Calculated properties

* tetragonal Tc3Nb2Ta (P4/mmm, #123): r²SCAN resistivity times mean free path along worst axis 14.5 ×10⁻¹⁶ Ω m²
* rhombohedral Al2InB2As5 (R3m, #160): HSE06 energy of formation -0.1 eV per atom
* trirutile zinc tantalate: MACE-MPA-0 (machine-learned potential) elastic constant C44 75.52 GPa, Poisson's ratio (Hill average) 0.301, longitudinal speed of sound in a polycrystal 6.005 km/s, transverse speed of sound in a polycrystal 3.206 km/s, elastic Debye temperature 467.1 K
* triclinic CoCaC (P-1, #2): r²SCAN calculated band gap 0.0 eV
* rhombohedral trizirconium tetranitride (Zr3N4) (R-3m, #166): r²SCAN lowest optical phonon at the zone centre (negative if imaginary) 79.92 cm⁻¹
* orthorhombic MoW2Ta (Immm, #71): HSE06 lowest optical phonon at the zone centre (negative if imaginary) 158.2 cm⁻¹
* hexagonal chromium gallium carbide (Cr2GaC) (P6_3/mmc, #194), at 300 K: r²SCAN frequency below which heat is carried (50%) 109 cm-1, frequency below which heat is carried (90%) 217 cm-1
* cubic Rh4Pd3SrO12 (Im-3, #204): HSE06 sizes of the largest moments within atomic spheres (Rh) 0.30 μB, sizes of the largest moments within atomic spheres (Pd) 0.29 μB, sizes of the largest moments within atomic spheres (O) 0.13 μB
* monoclinic Sb3AsS6 (P2_1/m, #11): r2SCAN+rVV10 energy of formation -0.2 eV per atom
* rhombohedral Ni2Y2Se (R-3m, #166): r²SCAN elastic constant (C11) 149 GPa, elastic constant (C12) 76.6 GPa, elastic constant (C13) 56.3 GPa, elastic constant (C33) 150 GPa, elastic constant (C44) 32.5 GPa, elastic constant (C14) -7.8 GPa
* tetragonal SnFe7N2 (P4/mmm, #123): r²SCAN volume 12 Å³ per atom
* cubic MoEuRa2O6 (Fm-3m, #225): r²SCAN states at Fermi level with spin-orbit coupling 0.34 per eV per atom